DFT results

Crystal, Symmetry, Case, Theory, Remark, Result, experiment
KBaCo2O4, I-4, -, r²SCAN+U, -, cell volume per atom 15 Å³ per atom, -
LaBr4O2(ClO2), P-1, -, r²SCAN+rVV10, without LO-TO splitting, top zone-centre optical mode 835 cm⁻¹, -
BiMg2AlO6, R3, -, "PBEsol, quasi-harmonic to first order", -, average linear thermal expansion coefficient at 300 K (PBEsol) 8.2 10⁻⁶/K; average linear thermal expansion coefficient from 300 to 1000 K calculated with PBEsol 10.2 10⁻⁶/K; thermodynamic Gruneisen parameter γ_th from PBEsol at T = 300 K 1.32; (∂P/∂T)_V at 300 K from PBEsol 3.84 MPa/K, -
TiVC2, P4/mmm, -, r2SCAN, -, density of states within about 0.2 eV of the Fermi energy 0.408 states/eV per atom; Fermi velocity averaged over the Fermi surface 4.595 10⁵ m/s, -
NbP (niobium phosphide), P6_3/mmc, started as wurtzite, r2SCAN, doubtful: it includes the strain energy of another functional's geometry, formation energy per atom -0.7 eV/atom, -
LuYTaVO8, I-4, "gap: HSE06, wavelength: 589, thickness: 500", "r²SCAN with independent particles and HSE06's gap, at long wavelengths", -, zero-frequency IPA refractive index n(0) 2.11; zero-frequency birefringence at the independent-particle level 0.085, -
LiVO(AsO4), Pnma, -, r²SCAN+U, -, formation energy per atom -2.1 eV/atom, -
TaMoS2Se2, P3m1, "Te substituting for Se (next to 3 Mo), 1 in 8", PBE+D3(BJ), -, substitution energy E_sub 0.6 eV, -
Cs2OsWO8, I-42m, "gap: HSE06, wavelength: 589, thickness: 500", "r²SCAN with independent particles and HSE06's gap, at 589 nm", -, sub-direct-gap refractive index n(589 nm) 2.19; double refraction at 589 nm (if that is longer than the direct-gap wavelength) 0.200, -
hcp magnesium, P6_3/mmc, -, PET-OMAD-S (machine-learned potential), -, shear modulus (VRH average) 19.65 GPa; E_Hill 49.76 GPa; elastic stiffness constant C11 62.87 GPa; elastic stiffness constant C12 25.17 GPa; elastic stiffness constant C13 18.91 GPa; elastic stiffness constant C33 67.66 GPa, "shear modulus = 16.2 GPa (polycrystal, drawn, annealed), Young's modulus = 45 GPa (soft), C11 = 60 GPa (hcp, single crystal), C12 = 25 GPa (hcp, single crystal, 298 K), C13 = 21.4 GPa (single crystal, 298 K, adiabatic, ultrasonic pulse), C33 = 61.55 GPa (hexagonal, single crystal, 298 K)"
RuAgCu2, P3m1, -, r2SCAN, -, lowest zone-centre optic mode frequency (negative when imaginary) 60.41 cm⁻¹, -
FeCO3 (iron carbonate), C2/c, -, r²SCAN+U, -, maximum altermagnetic splitting ΔE_max 0.11 eV; avg. altermagnetic splitting ΔE_avg 0.025 eV; altermagnetic (AM) stabilisation energy ΔE = min(E_non-AM) − min(E_AM) 1.9 meV per magnetic atom, -
Be2SbI, I-42d, -, r²SCAN+rVV10, -, min. optical phonon freq. (Γ point) 88 cm⁻¹; maximum zone-center phonon frequency with LO-TO splitting 590 cm⁻¹, -
KMnCl4, P-1, -, r²SCAN+U+rVV10, -, site magnetic moment (max.) 3.79 μ_B; J_s 0.30 T, -
K2ThO3, C2/m, -, PBE, -, formation energy per atom -2.6 eV/atom, -
LiAl(SO4)2, P-4, compare: mixture, PBE, -, equilibrium volume V_0 (GGA-PBE) 15.62 Å³ per atom; formation energy ΔE_f at the Perdew–Burke–Ernzerhof level -1.817 eV/atom, -